{"compound": "tetragonal In2GaP2As", "space_group": "I-4m2, No. 119", "method": "GGA-PBEsol", "lowest optical phonon at the zone centre (negative if imaginary) [cm⁻¹]": 53.67, "mean lattice thermal conductivity at 300 K [W/(m K)]": 18.56, "lattice thermal conductivity across the c axis at 300 K [W/(m K)]": 21.49, "mean lattice thermal conductivity at 300 K with a single isotope of each element [W/(m K)]": 18.73}
{"compound": "orthorhombic Rb2NiTe2", "space_group": "Immm, No. 71", "system": "sheared by +4.5% between the [100] and [010] axes", "method": "PET-MAD-S 1.6 (machine-learned potential)", "lowest optical phonon at the zone centre (negative if imaginary) [cm⁻¹]": 40.79}
{"compound": "cubic WV2", "space_group": "Fd-3m, No. 227", "method": "GGA-PBEsol", "lowest optical phonon at the zone centre (negative if imaginary) [cm⁻¹]": 151.4}
{"compound": "trigonal ScYGaN3", "space_group": "P3m1, No. 156", "method": "GGA-PBEsol", "lowest optical phonon at the zone centre (negative if imaginary) [cm⁻¹]": 93.54, "mean electronic relative permittivity": 9.818, "mean lattice thermal conductivity at 300 K [W/(m K)]": 5.216, "lattice thermal conductivity across the c axis at 300 K [W/(m K)]": 5.864, "lattice thermal conductivity along the c axis at 300 K [W/(m K)]": 3.918, "mean lattice thermal conductivity at 300 K with a single isotope of each element [W/(m K)]": 5.226}
{"compound": "dyscrasite (Ag3Sb)", "space_group": "Pmm2, No. 25", "method": "PET-MAD-S 1.6 (machine-learned potential)", "lowest optical phonon at the zone centre (negative if imaginary) [cm⁻¹]": 45.92}
{"compound": "alpha-Ti", "method": "PET-OMAD-S (machine-learned potential)", "lowest optical phonon at the zone centre (negative if imaginary) [cm⁻¹]": 135.9}
{"compound": "dhcp La", "space_group": "P63/mmc", "method": "PET-OMAD-S (machine-learned potential)", "remark": "doubtful: it relaxed to a cell whose proportions differ from the given one's by over 8%", "lowest optical phonon at the zone centre (negative if imaginary) [cm⁻¹]": -40.13}
{"compound": "tetragonal Y2TiAlO6", "space_group": "P4/mmm, No. 123", "method": "SevenNet-l3i5 (machine-learned potential)", "lowest optical phonon at the zone centre (negative if imaginary) [cm⁻¹]": -130.0}
{"compound": "tetragonal La6ZnGeC2", "space_group": "P4/mmm, No. 123", "method": "SevenNet-l3i5 (machine-learned potential)", "lowest optical phonon at the zone centre (negative if imaginary) [cm⁻¹]": -72.01}
{"compound": "ZnO", "system": "(0001)-plane biaxial strain: -0.8%", "method": "GGA-PBEsol", "lowest optical phonon at the zone centre (negative if imaginary) [cm⁻¹]": 85.23, "mean lattice thermal conductivity at 300 K [W/(m K)]": 46.94, "lattice thermal conductivity across the c axis at 300 K [W/(m K)]": 43.72, "lattice thermal conductivity along the c axis at 300 K [W/(m K)]": 53.36, "mean lattice thermal conductivity at 300 K with a single isotope of each element [W/(m K)]": 52.27, "expt.": "unstrained ZnO (P63mc): thermal conductivity = 54 W/(m K) (single crystal, along c, 300 K); unstrained ZnO (wurtzite, P63mc): thermal conductivity = 60 W/(m K) (300 K), thermal conductivity = 60 W/(m K) (in the basal plane)"}
{"compound": "tetragonal Ti2NbCN2", "space_group": "I4/mmm, No. 139", "method": "r²SCAN", "lowest optical phonon at the zone centre (negative if imaginary) [cm⁻¹]": 209.6}
{"compound": "rhombohedral KLaS2", "space_group": "R-3m, No. 166", "system": "+4.5% (0001) biaxial strain, out-of-plane dimension fixed", "method": "DFT-LDA", "lowest optical phonon at the zone centre (negative if imaginary) [cm⁻¹]": 84.36}
{"compound": "tetragonal Ba2BeN2", "space_group": "I4/mmm, No. 139", "method": "GGA-PBEsol", "lowest optical phonon at the zone centre (negative if imaginary) [cm⁻¹]": 70.00}
{"compound": "anatase TiO2", "space_group": "I41/amd", "system": "at 1.5 GPa", "method": "Buckingham (force field)", "lowest optical phonon at the zone centre (negative if imaginary) [cm⁻¹]": 226.4}
{"compound": "hexagonal CsSnAs", "space_group": "P6_3mc, No. 186", "method": "GGA-PBEsol", "lowest optical phonon at the zone centre (negative if imaginary) [cm⁻¹]": 35.37}
{"compound": "Cd2HgS2Se", "space_group": "I-4m2", "method": "Stillinger-Weber (force field)", "lowest optical phonon at the zone centre (negative if imaginary) [cm⁻¹]": 77.13}